DFT results

Pt<sub>2</sub>CuO<sub>3</sub> (C2/m) was studied in r²SCAN (remark: the magnetic order is undecided), where its magnetic moment equals 0.00 μB per atom.